PBEsol+DMFT gives LaCuO3 [R-3c] (-1% uniaxial strain along [0001]) a coefficient of the T-linear term in the electronic heat capacity of 3.685 mJ/(mol K²).

PBEsol+DMFT gives Ti2Rh2Co2ZnAl [No. 99] a coefficient of the T-linear term in the electronic heat capacity of 15.576 mJ/(mol K²).

PBEsol+DMFT predicts that the Ta-Ti-Cr-Ru compound TaTiCrRu [No. 99] has a coefficient of the T-linear term in the electronic heat capacity of 9.032 mJ/(mol K²).

r²SCAN gives La4Pt9Al24 [P-1] a ΔE_hull of 0.0 meV atom⁻¹, a crystal binding energy relative to isolated atoms of 5.10 eV per atom, a Fermi-level density of states of 0.20 per eV per atom, a γ_band of 17.4 mJ/(mol K²), a calculated density of 7.53 g/cm^3 and a SOC-corrected formation energy of -0.965 eV per atom.

r²SCAN gives Ag2InGaO4 [P-3m1] a vibrational contribution to the entropy at 50 K of 22.4 J/(mol K), a vibrational contribution to the entropy at 100 K of 64.0 J/(mol K), a vibrational contribution to the entropy at 200 K of 137.6 J/(mol K), a vibrational contribution to the entropy at 298 K of 197.6 J/(mol K), a vibrational contribution to the entropy at 600 K of 321.6 J/(mol K) and a vibrational contribution to the entropy at 1000 K of 420.0 J/(mol K).

PET-OMAD-S (machine-learned potential) predicts that ZrSiS [P4/nmm] has an α_V/3 (300 K) of 7.287 ppm/K, a Grüneisen constant γ at 300 K of 1.293, a C_p at 300 K of 66.48 J/(mol K) and an absolute entropy at 298.15 K of 70.23 J/(mol K).

r2SCAN+rVV10 predicts that Ba2AuAt [No. 166] has a ΔE_hull of 0.0 meV atom⁻¹, a Fermi-level density of states of 0.25 per eV per atom, a γ_band of 2.36 mJ/(mol K²), a calculated density of 6.73 g/cm^3 and a SOC-corrected formation energy of -1.063 eV per atom.

r²SCAN gives Y3W2N6 (yttrium tungsten nitride) [No. 139] a ΔE_hull of 103 meV atom⁻¹, a crystal binding energy relative to isolated atoms of 6.45 eV per atom, a Fermi-level density of states of 0.21 per eV per atom, a γ_band of 5.6 mJ/(mol K²), a calculated density of 8.27 g/cm^3 and a SOC-corrected formation energy of -1.259 eV per atom.

r²SCAN gives Y2MnPt7P3 (yttrium manganese platinum phosphide) [No. 119] a ΔE_hull of 0.0 meV atom⁻¹, a crystal binding energy relative to isolated atoms of 5.79 eV per atom, a Fermi-level density of states of 0.36 per eV per atom, a γ_band of 11.0 mJ/(mol K²), a calculated density of 12.85 g/cm^3 and a SOC-corrected formation energy of -1.040 eV per atom.

r²SCAN gives Ca2NiIr4Ge3 (calcium nickel iridium germanide) [No. 115] a ΔE_hull of 37 meV atom⁻¹, a crystal binding energy relative to isolated atoms of 5.49 eV per atom, a Fermi-level density of states of 0.40 per eV per atom, a γ_band of 9.5 mJ/(mol K²), a calculated density of 10.7 g/cm^3 and a SOC-corrected formation energy of -0.578 eV per atom.

PBEsol+DMFT predicts that TaRu5Si4 (tantalum ruthenium silicide) [No. 123] (under 8 GPa pressure) has a coefficient of the T-linear term in the electronic heat capacity of 8.26 mJ/(mol K²).

r²SCAN gives Sc6Rh5Si (scandium rhodium silicide) [No. 65] a ΔE_hull of 82 meV atom⁻¹, a crystal binding energy relative to isolated atoms of 5.64 eV per atom, a Fermi-level density of states of 0.36 per eV per atom, a γ_band of 10.1 mJ/(mol K²) and a calculated density of 6.69 g/cm^3.

harmonic phonons in HSE06 (as a correction to r2SCAN's) predicts that SrSc2O4 [Pnma] has a phonon entropy at 298 K calculated with the HSE06 hybrid functional of 130.2 J/(mol K), a heat capacity at 298 K in the harmonic approximation (HSE06) of 138.6 J/(mol K), a HSE06 ratio of the top to the bottom of the first phonon gap (1 if gapless) of 1, a highest Γ-point phonon frequency without LO-TO splitting (HSE06) of 654 cm-1, a frequency of the most unstable phonon mode in HSE06 (negative, or 0 if all modes are stable) of 0 cm-1 and a lowest HSE06 optical phonon frequency at Γ (negative if imaginary) of 89 cm-1.

r²SCAN gives SrCaGe (strontium calcium germanide) [No. 62] a vibrational contribution to the entropy at 50 K of 16.2 J/(mol K), a vibrational contribution to the entropy at 100 K of 47.1 J/(mol K), a vibrational contribution to the entropy at 200 K of 91.5 J/(mol K), a vibrational contribution to the entropy at 298 K of 120.0 J/(mol K), a vibrational contribution to the entropy at 600 K of 171.3 J/(mol K) and a vibrational contribution to the entropy at 1000 K of 209.4 J/(mol K).

r²SCAN gives CuMg2V2O8 (copper magnesium vanadium oxide) [No. 14] a vibrational contribution to the entropy at 50 K of 8 J/(mol K), a vibrational contribution to the entropy at 100 K of 43 J/(mol K), a vibrational contribution to the entropy at 200 K of 135 J/(mol K), a vibrational contribution to the entropy at 298 K of 218 J/(mol K), a vibrational contribution to the entropy at 600 K of 407 J/(mol K) and a vibrational contribution to the entropy at 1000 K of 562 J/(mol K).

r²SCAN predicts that the Ni-Rh-Ir compound NiRh3Ir3 [No. 176] has a ΔE_hull of 78 meV atom⁻¹, a crystal binding energy relative to isolated atoms of 6.00 eV per atom, a Fermi-level density of states of 1.28 per eV per atom, a γ_band of 21.07 mJ/(mol K²), a calculated density of 16.49 g/cm^3 and a SOC-corrected formation energy of 0.043 eV per atom.

r2SCAN, harmonic gives BaMg2Sb2 (barium magnesium antimonide) [No. 164] an upper-to-lower edge frequency ratio of the lowest phonon band gap (r2SCAN, 1 if no gap) of 1.37, a zero-point energy E_ZP from r2SCAN phonons of 25.9 meV atom⁻¹ and a lattice vibrational entropy (r2SCAN, T = 298 K) of 194.0 J/(mol K).

r²SCAN gives Ba3NdRu2O9 (barium neodymium ruthenium oxide) [No. 176] a vibrational contribution to the entropy at 50 K of 44 J/(mol K), a vibrational contribution to the entropy at 100 K of 128 J/(mol K), a vibrational contribution to the entropy at 200 K of 276 J/(mol K), a vibrational contribution to the entropy at 298 K of 390 J/(mol K), a vibrational contribution to the entropy at 600 K of 626 J/(mol K) and a vibrational contribution to the entropy at 1000 K of 810 J/(mol K).

r2SCAN+U gives YbUSi2O7 [No. 5] a ΔE_hull of 1 meV atom⁻¹, a Fermi-level density of states of 0.46 per eV per atom, a γ_band of 11.8 mJ/(mol K²), a calculated density of 6.46 g/cm^3 and a N(E_F) with SOC of 0.55 per eV per atom.

r2SCAN+rVV10 predicts that LiHSO4 (lithium hydrogen sulfate) [No. 14] has an isochoric molar heat capacity at 50 K of 21.7 J/(mol K), an isochoric molar heat capacity at 100 K of 43.4 J/(mol K), an isochoric molar heat capacity at 200 K of 75.6 J/(mol K), an isochoric molar heat capacity at 298 K of 99.4 J/(mol K), an isochoric molar heat capacity at 600 K of 137.9 J/(mol K) and an isochoric molar heat capacity at 1000 K of 156.1 J/(mol K).

PBEsol+DMFT predicts that MnSiAl2 [I4/mmm] has a coefficient of the T-linear term in the electronic heat capacity of 58.56 mJ/(mol K²).

PBEsol+DMFT predicts that GeMo2C2Sn [No. 119] has a coefficient of the T-linear term in the electronic heat capacity of 11.142 mJ/(mol K²).

PBEsol+DMFT predicts that the (010) surface plane of Ti-Ta-Co compound Ti5TaCo6 [No. 65] (6.3 Å thin film) has a coefficient of the T-linear term in the electronic heat capacity of 33.58 mJ/(mol K²).

r2SCAN+rVV10 gives SrCuSb (strontium copper antimonide) [No. 187] a ΔE_hull of 36 meV atom⁻¹, a crystal binding energy relative to isolated atoms of 3.75 eV per atom, a Fermi-level density of states of 0.21 per eV per atom, a γ_band of 1.47 mJ/(mol K²), a calculated density of 5.82 g/cm^3 and a SOC-corrected formation energy of -0.794 eV per atom.

r2SCAN+U gives NiFeO3 (nickel iron oxide) [No. 146] an isochoric molar heat capacity at 50 K of 7.0 J/(mol K), an isochoric molar heat capacity at 100 K of 30.5 J/(mol K), an isochoric molar heat capacity at 200 K of 73.0 J/(mol K), an isochoric molar heat capacity at 298 K of 95.0 J/(mol K), an isochoric molar heat capacity at 600 K of 116.0 J/(mol K) and an isochoric molar heat capacity at 1000 K of 121.5 J/(mol K).

r²SCAN predicts that ScPd5Se (scandium palladium selenide) [No. 123] has a ΔE_hull of 30 meV atom⁻¹, a crystal binding energy relative to isolated atoms of 4.49 eV per atom, a Fermi-level density of states of 0.52 per eV per atom, a γ_band of 8.61 mJ/(mol K²) and a calculated density of 9.47 g/cm^3.

r²SCAN gives CmAtO5 [No. 15] a Fermi-level density of states of 0.04 per eV per atom, a γ_band of 0.12 ×10⁻⁴ k_B/K per atom, a calculated density of 8.16 g/cm^3, a M_tot of 0.00 μB per formula unit and a SOC-corrected formation energy of -1.227 eV per atom.

r²SCAN gives the Mg-Pd-Ga compound Mg3Pd2Ga7 [No. 15] a crystal binding energy relative to isolated atoms of 3.12 eV per atom, a Fermi-level density of states of 0.26 per eV per atom, a γ_band of 7.3 mJ/(mol K²) and a calculated density of 6.08 g/cm^3.

PBEsol+DMFT predicts that the (001) surface plane of Zr4TiC5 (zirconium titanium carbide) [No. 139] (11.5 Å thin film) has a coefficient of the T-linear term in the electronic heat capacity of 3.40 mJ/(mol K²).

r²SCAN predicts that the Fe-Ni-Ir compound Fe5NiIr6 [No. 65] has a ΔE_hull of 22 meV atom⁻¹, a crystal binding energy relative to isolated atoms of 6.04 eV per atom, a Fermi-level density of states of 0.27 per eV per atom, a γ_band of 7.7 mJ/(mol K²), a calculated density of 15.61 g/cm^3 and a SOC-corrected formation energy of -0.142 eV per atom.

r²SCAN predicts that the Ag-In-Ga compound AgIn6Ga2 [No. 12] has a crystal binding energy relative to isolated atoms of 2.50 eV per atom, a Fermi-level density of states of 0.36 per eV per atom, a γ_band of 7.65 mJ/(mol K²) and a calculated density of 7.20 g/cm^3.

r²SCAN gives the La-Mg-Ni-Au compound La2Mg4NiAu [No. 38] a ΔE_hull of 5 meV atom⁻¹, a crystal binding energy relative to isolated atoms of 3.22 eV per atom, a Fermi-level density of states of 0.49 per eV per atom, a γ_band of 9.28 mJ/(mol K²), a calculated density of 5.54 g/cm^3 and a SOC-corrected formation energy of -0.384 eV per atom.